First-principles data

| Formula | Symmetry | Functional | Remark | Result |
|---|---|---|---|---|
| Li3 P1 S1 Se3 | Cm | PBEsol | - | volume of the unit cell (16 atoms) 344.7 Å³ |
| Ba2 Pt4 Sn1 Zn3 | P4̄m2 | r²SCAN | - | unit cell volume 215.3 Å³; number of atoms in the cell 10; volume per atom 21.53 Å³ |
| Nb1 O6 Sr2 Ti1 | P4/mmm | SevenNet-0 (machine-learned potential) | - | volume of the conventional unit cell 130.0 Å³; number of formula units Z 1 |
| Co4 Si7 Ta4 | I4/mmm | r²SCAN | - | unit-cell volume (Z = 4) 765.0 Å³ |
| CuTa2Te4 | P21/m | r2SCAN+rVV10 | - | unit-cell volume 337.3 Å³; number of atoms in the cell 14 |
| In4 Pt1 Yb1 | Cmcm | r²SCAN | - | cell volume V (24 atoms) 557.5 Å³ |
| Pt4 Se1 Te3 | R3m | r2SCAN+D4 | - | unit cell volume (hexagonal axes) 532.8 Å³; number of formula units Z 3 |
| Cu1 O2 Sn1 | P4mm | rVV10 | - | volume of the conventional unit cell 64.65 Å³; number of formula units Z 1 |
| Na2NiBr5 | I4mm | SevenNet-l3i5 (machine-learned potential) | doubtful: it relaxed to a cell whose proportions differ from the given one's by over 8% | cell volume 507.9 Å³; number of atoms in the cell 16; volume per atom 31.74 Å³ |
| Ga2SeSTe | Cc | SevenNet-0 (machine-learned potential) | - | volume of the unit cell (Z = 4) 575.4 Å³ |
| Ag4 Ir3 Mn1 O32 S8 | P1̄ | r2SCANh | - | unit cell volume (Z = 1) 610.6 Å³ |
| Al1 B1 Ga1 P3 | P3m1 | r²SCAN | - | unit cell volume 104.8 Å³; number of atoms in the cell 6 |
| Mg1 Sb2 Sr2 | P4₂/mcm | r2SCAN+rVV10 | - | unit cell volume 332.5 Å³; number of formula units Z 2 |
| Hf2 In2 O7 | C2/m | MACE-MPA-0 (machine-learned potential) | - | volume of the conventional unit cell 343.4 Å³; number of atoms in the cell 22; volume per atom 15.61 Å³ |
| Ge1 Pa1 Tc1 | P4/nmm | r²SCAN | - | volume of the unit cell 121.0 Å³; number of formula units Z 2 |
| C1 Hf5 Ti2 | P3̄m1 | r²SCAN | - | cell volume 151.0 Å³; number of formula units Z 1; volume per atom 18.87 Å³ |
| Rb3YCl6 | R-3c | HSE06 | - | volume of the conventional unit cell (hexagonal axes, 60 atoms) 2175 Å³ |
| Ga2 N3 Sc1 | Imm2 | vdW-DF-C09 | - | unit cell volume 150.1 Å³; number of formula units Z 2 |
| Ca3 Cd2 Hg1 | P3̄m1 | PBEsol | - | unit-cell volume 158.5 Å³; number of formula units Z 1; volume per atom 26.42 Å³ |
| Cu1 Ge2 Sb2 | P3m1 | r2SCAN+rVV10 | - | volume of the unit cell 1845 Å³; number of atoms in the cell 80 |
| LaAsP4 | P21/m | r²SCAN | - | cell volume V 276.8 Å³; number of formula units Z 2; volume per atom 23.07 Å³ |
| antiperovskite rubidium auride oxide | Pm3̄m | SevenNet-0 (machine-learned potential) | - | volume of the unit cell (Z = 1) 176.2 Å³; volume per atom 35.24 Å³ |
| Cd2 Se1 Te1 | P4̄m2 | bond-order (force field) | - | cell volume 122.5 Å³; number of formula units Z 1 |
| C32H26O8 | P-1 | r2SCAN+rVV10 | - | volume of the conventional unit cell 592.7 Å³; number of atoms in the cell 66; volume per atom 8.980 Å³ |